First-principles data

At the PET-MAD-S 1.6+D3(BJ) (machine-learned potential) level, In3GaSb4 in Pm shows a unit-cell volume of 263.0 Å³ and a number of formula units Z of 1.
According to PBEsol, VLaNO in P4/mmm has a cell volume of 56.92 Å³ and a number of atoms in the cell of 4.
At the rigid-ion Morse (force field) level, rocksalt zinc oxide shows a volume of the conventional unit cell of 72.43 Å³ and a number of formula units Z of 4.
At the rev-vdW-DF2 level, Ni2B (dinickel boride) in I4/mcm shows a volume of the conventional unit cell (12 atoms) of 104.3 Å³.
According to r²SCAN, Ir2KO6 in P-31m has a unit cell volume of 138.2 Å³ and a number of formula units Z of 1.
According to MACE-MPA-0 (machine-learned potential), orthorhombic iron(II) disulfide has a conventional cell volume of 80.06 Å³, a number of formula units Z of 2 and a volume per atom of 13.34 Å³.
According to r2SCAN0, Lu4Sr3O9 in R32 has a unit-cell volume (hexagonal axes) of 730.6 Å³ and a number of formula units Z of 3.
At the r²SCAN level, Hf2LiK3S6 in C2/m shows a volume of the unit cell (24 atoms) of 552.2 Å³ and a volume per atom of 23.01 Å³.
At the r2SCAN+D3(BJ) level, ordered Sc0.5Al0.5N in P4/nmm shows a unit cell volume of 78.85 Å³ and a number of atoms in the cell of 8.
According to r²SCAN, Ba6SrCa5 in C2/m has a cell volume (Z = 2) of 1334 Å³.
According to PET-OMat-S (machine-learned potential), MnPdNi2 in P4/mmm has a volume of the conventional unit cell of 50.27 Å³, a number of formula units Z of 1 and a volume per atom of 12.57 Å³.
According to LDA, NiFeSe2 in P-4m2 (remark: not the ground state; doubtful) has a unit cell volume (Z = 1) of 66.09 Å³.
At the r²SCAN level, Al2Au4Re2Si in I4/mmm shows a unit-cell volume of 276.3 Å³ and a number of atoms in the cell of 18.
According to r²SCAN, HgCd2PbSe4 in I-42m has a cell volume (16 atoms) of 506.1 Å³.
At the r²SCAN level, HfTi4In3 in P4/mmm shows a cell volume V (8 atoms) of 155.2 Å³.
According to r²SCAN, In4Ni4Co4Zr3Hf in P-43m has a cell volume of 248.9 Å³ and a number of atoms in the cell of 16.
At the HSE06 level, ReRb2I6 in Fm-3m (remark: not the ground state) shows a cell volume V (Z = 4) of 1551 Å³.
According to PBEsol, PbGe3 in C2/m has a cell volume V (Z = 4) of 432.4 Å³ and a volume per atom of 27.02 Å³.
At the HSE06 level, ThNa2As2 in P-3m1 shows a conventional cell volume (Z = 1) of 131.6 Å³.
According to rMS-RPBEl, AlZnTi2 in P4/mmm has a volume of the unit cell (4 atoms) of 63.39 Å³.
At the r²SCAN level, Y4IrGa3 in Pmm2 shows a unit cell volume of 185.5 Å³ and a number of atoms in the cell of 8.
According to r²SCAN, In2Ag2La in I4/mmm has a unit-cell volume (Z = 2) of 247.1 Å³.
According to bond-order (force field), ZnCd2Te3 in P6_3mc has a unit-cell volume (12 atoms) of 381.3 Å³.
At the PBEsol level, Ni3V2 in I4/mmm shows a volume of the conventional unit cell (Z = 2) of 112.0 Å³.
According to PBEsol, Zn2Ge2AsP2Sb in P1 has a volume of the unit cell (8 atoms) of 178.1 Å³.
At the r²SCAN level, Rb3CrMn2P3 in Cmme shows a volume of the conventional unit cell of 892.4 Å³ and a number of atoms in the cell of 36.
At the HSE06+D3 level, MgTe (magnesium telluride) in F-43m shows a unit cell volume (8 atoms) of 256.7 Å³.
According to r²SCAN, AlMg4Sc3 in P4mm has a cell volume of 176.1 Å³ and a number of atoms in the cell of 8.
At the r²SCAN level, Ti2ClF7 in C2/c shows a unit cell volume (80 atoms) of 1278 Å³.
At the PET-MAD-S 1.6 (machine-learned potential) level, SnAg2FCl5 in I4mm shows a volume of the conventional unit cell of 529.8 Å³, a number of formula units Z of 2 and a volume per atom of 29.43 Å³.
At the HSE06 level, ThLa2O5 in R-3m shows a cell volume (hexagonal axes, Z = 3) of 375.1 Å³.
According to PET-OMAD-S+D3(BJ) (machine-learned potential), AlIn3Sb3As in Amm2 has a cell volume V of 487.2 Å³, a number of atoms in the cell of 16 and a volume per atom of 30.45 Å³.